First-principles data

formula  symmetry  case  theory  remark  result  experiment
InGa2AlAs4  Pmm2  under biaxial strain of -1.6% in the (001) plane  r2SCAN  -  lowest optical phonon at the zone centre (negative if imaginary) 55.36 cm⁻¹  -
MgIr6Ga5  Cmmm  -  r2SCAN  -  elastic constant (C11) 375 GPa; elastic constant (C12) 163 GPa; elastic constant (C13) 167 GPa; elastic constant (C22) 376 GPa; elastic constant (C23) 166 GPa; elastic constant (C33) 367 GPa  -
MoPt2Si3  Pmc21  -  r2SCAN  -  nearest neighbours (Pt–Si) 2.39 Å; nearest neighbours (Mo–Si) 2.53 Å  -
Ba3WO5Cl2  Cmcm  -  r2SCAN  -  nearest neighbours (W–O) 1.74 Å; nearest neighbours (Ba–O) 2.62 Å; nearest neighbours (Ba–Cl) 3.15 Å  -
RbMn(NO2)3  R3  -  r²SCAN+U  -  nearest neighbours (N–O) 1.24 Å; nearest neighbours (Mn–O) 2.31 Å; nearest neighbours (Rb–O) 3.00 Å  -
Hf4Os2Al3In3  P-3m1  2/2 superlattice  HSE06  -  volume 18.3 Å³ per atom  -
HfTiTe4  P2/c  -  LDA  doubtful: it includes the strain energy of another functional's geometry  energy of formation -0.74 eV per atom  -
NbRhPt4  Cmmm  -  r2SCAN  -  plasma frequency 4.60 eV; rms Fermi velocity 3.85 ×10⁵ m/s; resistivity times mean free path 10.2 ×10⁻¹⁶ Ω m²; lowest plasma frequency 3.58 eV; highest plasma frequency 5.04 eV; resistivity times mean free path along best axis 8.61 ×10⁻¹⁶ Ω m²  -
Sc2S3  Fddd  -  HSE06  -  computed least direct gap 2.02 eV  band gap = 2.78 eV
Ba2Ca6Pt  Fm-3m  -  r2SCAN  -  plasma frequency 2.36 eV; rms Fermi velocity 3.69 ×10⁵ m/s; resistivity times mean free path 33.9 ×10⁻¹⁶ Ω m²; spin polarisation of current -9 %  -
Rh14IrCu  Amm2  -  r2SCAN  -  plasma frequency 4.94 eV; rms Fermi velocity 3.01 ×10⁵ m/s; resistivity times mean free path 6.82 ×10⁻¹⁶ Ω m²; lowest plasma frequency 4.10 eV; highest plasma frequency 5.33 eV; resistivity times mean free path along best axis 6.00 ×10⁻¹⁶ Ω m²  -
cubic CaF2  -  -  r2SCAN  -  computed band gap 8.03 eV  band gap = 12.0 eV (298 K)
rutile SnO2  P42/mnm  electron carriers  HSE06 + spin-orbit coupling  -  highest power factor over relaxation time (300 K) 2.0 ×10¹⁰ W/(m K² s); highest power factor over relaxation time (600 K) 5.5 ×10¹⁰ W/(m K² s); highest power factor over relaxation time (900 K) 10 ×10¹⁰ W/(m K² s)  -
Ti7Nb8C16Bi  P-1  -  r2SCAN  -  net moment 0.00 μB per atom  -
Sc4BiSb3  I4/mmm  -  HSE06  -  computed band gap 0.00 eV  -
Rb2(OH)I  P21/m  -  r²SCAN+rVV10  -  quadrupole coupling size (H) 0.315 MHz; highest NQR line (H) 0.236 MHz; field gradient Vzz (I) -6.05 ×10²¹ V/m²; field gradient's asymmetry (I) 0.12; quadrupole coupling size (I) 101 MHz; highest NQR line (I) 30.1 MHz  -
CaMgBi3  Pbcm  -  r²SCAN+rVV10  -  states at Fermi level with spin-orbit coupling 0.50 per eV per atom  -
Re3B  Cmcm  -  r2SCAN  -  states at the Fermi level per eV per atom of its element (Re 5d) 0.67; states at the Fermi level per eV per atom of its element (B 2p) 0.092  -
Ca2LaRh  Cmcm  -  PET-OMAD-S (machine-learned potential)  -  bulk modulus 30 GPa  -
LaPt  Cmcm  -  r2SCAN  -  wavelength (dip in reflectance) 730 nm; reflectance (dip in reflectance) 37 %  -
VMo  Pm-3m  -  HSE06  -  elastic constant C44 18.29 GPa; Poisson's ratio (Hill average) 0.417; longitudinal speed of sound in a polycrystal 5.980 km/s; transverse speed of sound in a polycrystal 2.253 km/s; elastic Debye temperature 315.3 K  -
Na6CoS4  P63mc  evaluated at temperature T = 300 K  r2SCAN  -  lattice thermal conductivity 1.7 W/(m K); isotopically pure lattice thermal conductivity 1.7 W/(m K); lattice thermal conductivity in 100 nm grains 1.4 W/(m K); lattice thermal diffusivity 0.91 mm²/s; isochoric heat capacity 1.83 MJ/(m³ K); heat capacity weighted anharmonic linewidth percent of frequency 3.1  -
SrPtAs  I41md  -  r2SCAN  -  density 8.531 g/cm³; mean distance to the nearest neighbour 2.748 Å; lattice constant a 4.320 Å; lattice constant c 14.92 Å; shortest distance from Pt to another atom 2.483 Å  -
Ti2CrAg  P4/mmm  -  r2SCAN  metallic, and in good metals electrons carry most of the heat  bulk over shear modulus 2.27; longitudinal sound speed 5.15 km/s; transverse sound speed 2.71 km/s; mean sound speed 3.03 km/s; Debye temperature 357 K; minimum lattice thermal conductivity 0.92 W/(m K)  -
VSbO5  C2/c  -  r2SCAN  -  hole mass (at 5° from c) 2.6 m_e; hole mass (along b) 7.3 m_e; hole mass (at 5° from the normal to the bc plane) 8.4 m_e  -
R-3m Bi(0001) on Cmc21 WP2(111)  -  -  r²SCAN+rVV10  -  work of separation 0.853 J/m²; shortest distance across 2.81 Å; contact potential -0.696 eV  -
HfV2Ni9  P4/mmm  -  r2SCAN  -  states at the Fermi level 0.77 per eV per atom  -
CrMnNi4Sn2  R-3m  -  r2SCAN  -  sizes of spin moments (with spin-orbit coupling, Cr) 3.28 μB; sizes of spin moments (with spin-orbit coupling, Mn) 3.81 μB; net spin moment (with spin-orbit coupling) 8.37 μB per formula unit  -
C14H12Br2N8O4Pd  P-1  -  r²SCAN+rVV10  -  mean electron mass 3.40 electron masses  -
triclinic NaCuF3  -  -  r2SCAN  -  net moment 0.00 μB per atom  -
Cs3MnZr7Cl20  R-3c  -  r²SCAN+rVV10  -  energy above hull 3 meV/atom; cohesive energy 4.52 eV/atom; density 3.61 g/cm³  -
Cs2AgAuTe2  P-6m2  -  HSE06  -  lowest optical phonon at the zone centre (negative if imaginary) 28.81 cm⁻¹  -